| Formula | Symmetry | Functional | High-frequency dielectric constant calculated with r2SCAN |
|---|---|---|---|
| Tl2Cu2TiS4 | P42/mcm | r2SCAN, on the structure from r2SCAN+rVV10 | 8.09 |